Al2O3 covered by AlTa; r2SCAN meta-GGA (remark: a learned potential made the glass); work function of the separated electrode 4.236 eV; unrelaxed work of adhesion 1.752 J/m²
HfO2 covered by largely disordered AlHf, with 2 O/nm² at the interface; r2SCAN meta-GGA (remark: a learned potential made the glass); work function of the separated electrode 3.867 eV; unrelaxed work of adhesion 3.267 J/m²
ZrO2 covered by Fe; r2SCAN meta-GGA (remark: a learned potential made the glass); work function of the separated electrode 4.01 eV; unrelaxed work of adhesion 2.12 J/m²
ZrO2 covered by Tl3Al; r2SCAN meta-GGA (remark: a learned potential made the glass); work function of the separated electrode 3.836 eV; unrelaxed work of adhesion 0.827 J/m²
ZrO2 covered by Ga3Y; r2SCAN meta-GGA (remark: a learned potential made the glass); work function of the separated electrode 3.11 eV; unrelaxed work of adhesion 1.89 J/m²
ZrO2 covered by Ir3Si; r2SCAN meta-GGA (remark: a learned potential made the glass); work function of the separated electrode 4.97 eV; unrelaxed work of adhesion 1.95 J/m²
HfO2 covered by Ti3Bi; r2SCAN meta-GGA (remark: a learned potential made the glass); work function of the separated electrode 3.502 eV; unrelaxed work of adhesion 1.908 J/m²
ZrO2 covered by crystalline Nb3ZrN4; r2SCAN meta-GGA (remark: a learned potential made the glass); work function of the separated electrode 2.599 eV; unrelaxed work of adhesion 2.465 J/m²
HfO2 covered by Ti3Cu; r2SCAN meta-GGA (remark: a learned potential made the glass); work function of the separated electrode 3.59 eV; unrelaxed work of adhesion 3.65 J/m²
AlNb on amorphous Al2O3; r2SCAN meta-GGA (remark: a learned potential made the glass); work function of the separated electrode 4.19 eV; unrelaxed work of adhesion 1.83 J/m²
ZrO2 covered by largely disordered AgZr, with 4.5 O/nm² at the interface; r2SCAN meta-GGA (remark: a learned potential made the glass); work function of the separated electrode 4.050 eV
crystalline CuPt on amorphous Al2O3 with 2 O/nm² between them; r2SCAN meta-GGA (remark: a learned potential made the glass); work function of the separated electrode 5.923 eV; unrelaxed work of adhesion 1.710 J/m²